First-principles data

PtGaTaO6 in P42nm | r²SCAN | ΔEf: -1.97 eV/atom
BaCu2Se2 in Pnma | r2SCAN+rVV10 | ΔEf: -1.06 eV/atom
NiAuO₂ in #166 | GGA-PBEsol | ΔEf: -0.60 eV/atom
Nb₁₂AuLi₅₉O₆₀ in #10 | r²SCAN | ΔEf: -2.43 eV/atom
Al₂In₂As₃N in #38 | r²SCAN | ΔEf: -0.39 eV/atom
CuGeTeO₆ in #15 | r2SCAN+U | ΔEf: -1.29 eV/atom
CrSrO₄ in #141 | r²SCAN | ΔEf: -2.54 eV/atom [observed: CrSrO4 (monoclinic, P21/c): formation enthalpy = -1435 kJ/mol]
Ti2P in P-62m | r²SCAN | ΔEf: -1.15 eV/atom
In₂Ba₄P in #139 | r²SCAN | ΔEf: -0.69 eV/atom
SnAg₄Sc in #191 | r²SCAN | ΔEf: -0.14 eV/atom
Cd2Hg3S2Te3 in R3m | r2SCAN+D3(BJ)+SOC (remark: doubtful: it includes the strain energy of another functional's geometry) | ΔEf: -0.38 eV/atom
InCoSc₂ in #123 | HSE (remark: doubtful: it includes the strain energy of another functional's geometry) | ΔEf: -0.55 eV/atom
Au₃Mg₅Sr in #63 | r²SCAN | ΔEf: -0.52 eV/atom
GdAgS2 in P41212 | r²SCAN | ΔEf: -1.53 eV/atom
NaLiH₆PtO₆ in #143 | MACE-MPA-0+D3(BJ) (machine-learned potential) | ΔEf: -1.31 eV/atom
DyAsTe in Pnma | r²SCAN | ΔEf: -1.37 eV/atom
GaIn₂BAs₄ in #25 | SCAN+rVV10 (remark: doubtful: it includes the strain energy of another functional's geometry) | ΔEf: -0.08 eV/atom
NpCaCl₆ in #148 | r2SCAN+rVV10 | ΔEf: -2.42 eV/atom
W3RhAl4 in Cmmm | HSE (remark: doubtful: it includes the strain energy of another functional's geometry) | ΔEf: -0.19 eV/atom
BaCoNpO6 in P312 | r2SCAN+U | ΔEf: -2.34 eV/atom
CBrN in #160 | r2SCAN+D3(BJ) | ΔEf: 0.38 eV/atom [observed: CBrN (Pmmn): formation enthalpy = 33.58 kcal/mol (298 K)]
ScInS2 in R3m | PET-OMAD-S (machine-learned potential) | ΔEf: -1.35 eV/atom
Fe₃Fr₂S₄ in #72 | r2SCAN+rVV10 | ΔEf: -0.93 eV/atom
In₃AuCu₂Pd₃Hf₃ in #44 | GGA-PBEsol | ΔEf: -0.50 eV/atom